{"formula": "rhombohedral Na1 Se2 Yb1", "sg": "R3̄m, no. 166", "xc": "PET-OMat-S (machine-learned potential)", "cell volume (hexagonal axes, Z = 3) [Å³]": 302.8}
{"formula": "orthorhombic cadmium sulfate", "sg": "Cmcm, no. 63", "xc": "r2SCAN", "cell volume (24 atoms) [Å³]": 315.6}
{"formula": "trigonal Be1 Cd5 Se2 Te4", "sg": "P3m1, no. 156", "xc": "PBEsol", "cell volume (12 atoms) [Å³]": 360.6}
{"formula": "monoclinic ordered Ge₀.₅Sn₀.₅O₂", "sg": "P2₁/c, no. 14", "xc": "rigid-ion Morse (force field)", "cell volume (12 atoms) [Å³]": 127.4}
{"formula": "BGaAlP3", "sg": "Imm2", "xc": "SevenNet-l3i5+D3(BJ) (machine-learned potential)", "cell volume (Z = 2) [Å³]": 193.3}
{"formula": "trigonal Al3 As3 In1 Sb1", "sg": "P3m1, no. 156", "xc": "r2SCAN", "cell volume [Å³]": 206.6, "number of formula units Z": 1}
{"formula": "monoclinic Ge1 Pd2 Pt2 Si3", "sg": "Pm, no. 6", "xc": "PBEsol", "cell volume [Å³]": 120.5, "number of formula units Z": 1}
{"formula": "CsVO3", "sg": "Pbcm", "xc": "vdW-DF3-opt2", "cell volume [Å³]": 377.8, "number of atoms in the cell": 20}